First-principles data

Cs₂AgAl₃Te₆ [#15] by r2SCAN -> elastic shear modulus 10 GPa, Young's modulus 27 GPa
Sr₂Fe₂(PO₄)₃F₂ [#2] by r2SCAN+U -> elastic shear modulus 38.2 GPa, Young's modulus 96.9 GPa, Poisson's ratio 0.27, density ρ 3.75 g/cc, bulk modulus of elasticity 66.7 GPa, Ranganathan–Ostoja-Starzewski anisotropy index 0.81
LiYZr2N4 [R-3m] by r2SCAN+rVV10 -> elastic shear modulus 88 GPa, Young's modulus 219 GPa
Ti₈GaGe₂ [#12] by r2SCAN -> elastic shear modulus 51.0 GPa, Young's modulus 133 GPa, Poisson's ratio 0.30, density ρ 5.47 g/cc, bulk modulus of elasticity 110 GPa, Ranganathan–Ostoja-Starzewski anisotropy index 3.9
Ni₆BAs₂ [#189] by r2SCAN -> elastic shear modulus 74.9 GPa, Young's modulus 200 GPa, Poisson's ratio 0.33, density ρ 8.73 g/cc, bulk modulus of elasticity 197 GPa, Ranganathan–Ostoja-Starzewski anisotropy index 0.62
Eu2Pt2O7 [Fd-3m] by r2SCAN -> elastic shear modulus 89.1 GPa, Young's modulus 232 GPa, Poisson's ratio 0.30, density ρ 9.79 g/cc, bulk modulus of elasticity 195 GPa, Ranganathan–Ostoja-Starzewski anisotropy index 0.06
VPt₆In [#123] by r2SCAN -> elastic shear modulus 84.7 GPa, Young's modulus 227 GPa, Poisson's ratio 0.34, density ρ 17.9 g/cc, bulk modulus of elasticity 234 GPa, Ranganathan–Ostoja-Starzewski anisotropy index 0.22
C10H5F4MnO2 [P-1] by r2SCAN+rVV10 -> elastic shear modulus 4.8 GPa, Young's modulus 12.7 GPa, Poisson's ratio 0.34, density ρ 2.05 g/cc, bulk modulus of elasticity 12.6 GPa, Ranganathan–Ostoja-Starzewski anisotropy index 2.5
Fe₂Pt₂Cu₃ [#12] by r2SCAN -> elastic shear modulus 56.7 GPa, Young's modulus 154 GPa, Poisson's ratio 0.36, density ρ 12.7 g/cc, bulk modulus of elasticity 185 GPa, Ranganathan–Ostoja-Starzewski anisotropy index 1.7
Zr₂Ni₂P₃ [#12] by r2SCAN -> elastic shear modulus 81.0 GPa, Young's modulus 208 GPa, Poisson's ratio 0.28, density ρ 6.19 g/cc, bulk modulus of elasticity 160 GPa, Ranganathan–Ostoja-Starzewski anisotropy index 0.67
Y₃MgAlS₇ [#173] by r2SCAN -> elastic shear modulus 39.7 GPa, Young's modulus 98.0 GPa, Poisson's ratio 0.23, density ρ 3.59 g/cc, bulk modulus of elasticity 61.5 GPa, Ranganathan–Ostoja-Starzewski anisotropy index 0.04
Sr₂HfO₃ [#71] by r2SCAN -> elastic shear modulus 63 GPa, Young's modulus 156 GPa
alpha-Ti [P63/mmc] by PBEsol -> elastic shear modulus 47 GPa, Young's modulus 125 GPa; vs observed: shear modulus 44.8 GPa (polycrystal, 298 K), Young's modulus 110 GPa (annealed)
LuRhO₃ [#62] by r2SCAN -> elastic shear modulus 76.8 GPa, Young's modulus 206 GPa, Poisson's ratio 0.34, density ρ 9.79 g/cc, bulk modulus of elasticity 204 GPa, Ranganathan–Ostoja-Starzewski anisotropy index 0.99
Ba6AsH6I3 [R-3m] by r2SCAN -> elastic shear modulus 15 GPa, Young's modulus 39 GPa
Ga8SbAs7 [F-43m] by r2SCAN -> elastic shear modulus 45.3 GPa, Young's modulus 111 GPa, Poisson's ratio 0.23, density ρ 5.32 g/cc, bulk modulus of elasticity 69.1 GPa, Ranganathan–Ostoja-Starzewski anisotropy index 0.41
BaGa₃AlThN₆ [#1] by PBEsol -> elastic shear modulus 54 GPa, Young's modulus 143 GPa
Sc4MnAl3 [Pmmm] by r2SCAN -> elastic shear modulus 45.1 GPa, Young's modulus 113 GPa, Poisson's ratio 0.25, density ρ 3.39 g/cc, bulk modulus of elasticity 76.7 GPa, Ranganathan–Ostoja-Starzewski anisotropy index 3.7
Ca₃Pt₄Ga₄ [#217] by r2SCAN -> elastic shear modulus 32.1 GPa, Young's modulus 87.3 GPa, Poisson's ratio 0.36, density ρ 8.58 g/cc, bulk modulus of elasticity 103 GPa, Ranganathan–Ostoja-Starzewski anisotropy index 0.09
Ca₃Sn₂O₇ [#36] by r2SCAN -> elastic shear modulus 71.0 GPa, Young's modulus 183 GPa, Poisson's ratio 0.29, density ρ 4.99 g/cc, bulk modulus of elasticity 147 GPa, Ranganathan–Ostoja-Starzewski anisotropy index 0.04
osmium digermanide (OsGe₂) [#12] by r2SCAN -> elastic shear modulus 119 GPa, Young's modulus 293 GPa
CaCdSn [#189] by r2SCAN -> elastic shear modulus 31.6 GPa, Young's modulus 77.7 GPa, Poisson's ratio 0.23, density ρ 5.67 g/cc, bulk modulus of elasticity 47.9 GPa, Ranganathan–Ostoja-Starzewski anisotropy index 0.05
ordered In₂Sn₀.₅Ge₀.₅S₄ [#160] by r2SCAN+rVV10 -> elastic shear modulus 6.6 GPa, Young's modulus 19.1 GPa, Poisson's ratio 0.45, density ρ 4.45 g/cc, bulk modulus of elasticity 60.3 GPa, Ranganathan–Ostoja-Starzewski anisotropy index 20
BaMn₂Si₂O₇ [#15] by r2SCAN+U -> elastic shear modulus 32.8 GPa, Young's modulus 84.6 GPa, Poisson's ratio 0.29, density ρ 4.15 g/cc, bulk modulus of elasticity 65.3 GPa, Ranganathan–Ostoja-Starzewski anisotropy index 0.43